r²SCAN+rVV10 with HSE06 band edges gives α-In<sub>2</sub>Se<sub>3</sub> monolayer (octahedral In down) on a NiTe<sub>2</sub> electrode (remark: this method failed a lab check: a barrier's change between two contacts, against spectra) a Φ<sub>Bn</sub> of -0.295 eV and a Φ<sub>Bp</sub> of 1.832 eV.